{"compound": "trigonal BaMg2PAs", "space_group": "P3m1", "method": "WC", "volume of the unit cell (Z = 1) [Å³]": 127.9}
{"compound": "monoclinic MgCdZn2Te2S2", "space_group": "P2", "method": "WC", "volume of the unit cell [Å³]": 204.8, "number of formula units Z": 1, "volume per atom [Å³]": 25.60}
{"compound": "ZnGeAs2", "space_group": "Pmm2", "method": "PET-OMAD-S (machine-learned potential)", "volume of the unit cell (Z = 1) [Å³]": 89.82}
{"compound": "orthorhombic PtAu7In2", "space_group": "Cmmm", "method": "r2SCAN", "volume of the unit cell [Å³]": 356.8, "number of formula units Z": 2}
{"compound": "monoclinic CsTl3K4S4", "space_group": "Pm", "method": "PBEsol", "volume of the unit cell [Å³]": 365.0, "number of atoms in the cell": 12, "volume per atom [Å³]": 30.42}
{"compound": "PbF2", "space_group": "Fm-3m", "method": "PET-OMAD-S (machine-learned potential)", "volume of the unit cell (12 atoms) [Å³]": 205.3, "volume per atom [Å³]": 17.11}
{"compound": "Cs2NaYF6", "space_group": "Fm-3m", "method": "SevenNet-0 (machine-learned potential)", "volume of the unit cell [Å³]": 778.9, "number of atoms in the cell": 40}
{"compound": "monoclinic Ni3IrSi4", "space_group": "P2_1/m", "method": "r2SCAN", "volume of the unit cell [Å³]": 201.3, "number of formula units Z": 2}
{"compound": "tetragonal V2NbNi", "space_group": "P4/mmm", "method": "MACE-MPA-0 (machine-learned potential)", "volume of the unit cell [Å³]": 57.12, "number of formula units Z": 1, "volume per atom [Å³]": 14.28}
{"compound": "tetragonal ScAlN2", "space_group": "P-4m2", "method": "SCAN", "volume of the unit cell [Å³]": 49.28, "number of formula units Z": 1}
{"compound": "rhombohedral AgSiP", "space_group": "R3m", "method": "PET-OMat-S+D3(BJ) (machine-learned potential)", "volume of the unit cell (hexagonal axes) [Å³]": 179.9, "number of formula units Z": 3}
{"compound": "Ba7Bi7O18", "space_group": "P-1", "method": "r2SCAN+U", "volume of the unit cell [Å³]": 1183, "number of formula units Z": 2}
{"compound": "trigonal Mg4NiO4(OH)2", "space_group": "P-3m1", "method": "r2SCAN+U+rVV10", "volume of the unit cell [Å³]": 113.1, "number of formula units Z": 1}
{"compound": "triclinic ordered InAl0.5Ga0.5BP3", "space_group": "P1", "method": "PBEsol", "volume of the unit cell (12 atoms) [Å³]": 220.0}
{"compound": "rhombohedral PbSnSTe", "space_group": "R3m", "method": "MACE-MPA-0 (machine-learned potential)", "volume of the unit cell (hexagonal axes, Z = 3) [Å³]": 367.0}
{"compound": "monoclinic YScGa6N8", "space_group": "C2/m", "method": "r2SCAN", "volume of the unit cell [Å³]": 336.2, "number of formula units Z": 2}
{"compound": "tetragonal ScNbMoGa", "space_group": "P4mm", "method": "PET-OMat-S (machine-learned potential)", "volume of the unit cell (Z = 1) [Å³]": 71.10}
{"compound": "trigonal LiPrAg2P2", "space_group": "P-3m1", "method": "r2SCAN+rVV10", "volume of the unit cell (Z = 1) [Å³]": 109.9}
{"compound": "triclinic Cu4In2Al2S6TeSe", "space_group": "P1", "method": "r2SCAN", "volume of the unit cell [Å³]": 338.1, "number of formula units Z": 1}
{"compound": "monoclinic KLiPbO2", "space_group": "Cm", "method": "HSE06+D3", "volume of the unit cell [Å³]": 164.0, "number of formula units Z": 2}
{"compound": "trigonal LaScO3", "space_group": "P3m1", "method": "PBEsol", "volume of the unit cell (Z = 1) [Å³]": 67.77}
{"compound": "tetragonal CaCo2Si2", "space_group": "I4/mmm", "method": "r2SCAN", "volume of the unit cell [Å³]": 147.7, "number of formula units Z": 2}
{"compound": "rhombohedral ordered Cd0.5Zn0.5O", "space_group": "R-3m", "method": "PBEsol", "volume of the unit cell (hexagonal axes) [Å³]": 134.8, "number of atoms in the cell": 12}
{"compound": "trigonal HfCl3", "space_group": "P-31m", "method": "rev-vdW-DF2", "volume of the unit cell [Å³]": 186.3, "number of atoms in the cell": 8}
{"compound": "orthorhombic La2TeSO2", "space_group": "Aem2", "method": "MACE-MPA-0 (machine-learned potential)", "volume of the unit cell (24 atoms) [Å³]": 516.0}
{"compound": "orthorhombic CdSe", "space_group": "Cmc2_1", "method": "Stillinger-Weber (force field)", "volume of the unit cell (8 atoms) [Å³]": 221.4, "volume per atom [Å³]": 27.68}
{"compound": "monoclinic MgCdZn2S4", "space_group": "Pm", "method": "RPBE+D3", "volume of the unit cell [Å³]": 173.9, "number of formula units Z": 1}
{"compound": "CsYHgS3", "space_group": "Cmcm", "method": "HSE06+D3", "volume of the unit cell [Å³]": 649.0, "number of atoms in the cell": 24, "volume per atom [Å³]": 27.04}
{"compound": "cubic Li2EuGe", "space_group": "Fm-3m", "method": "r2SCAN", "volume of the unit cell (Z = 4) [Å³]": 302.1}
{"compound": "rhombohedral SnGePb8", "space_group": "R3m", "method": "PBE", "volume of the unit cell (hexagonal axes) [Å³]": 1232, "number of formula units Z": 3, "volume per atom [Å³]": 41.06}
{"compound": "tetragonal BaHf2O5", "space_group": "I4/mcm", "method": "r2SCAN", "volume of the unit cell [Å³]": 433.6, "number of formula units Z": 4}
{"compound": "cubic Ba2CaIrO6", "space_group": "Fm-3m", "method": "PBEsol", "volume of the unit cell (40 atoms) [Å³]": 576.7}